First-principles data

r2SCAN+rVV10 gives CaMgTe2 (R-3m, no. 166) a formation energy of -1.44 eV per atom.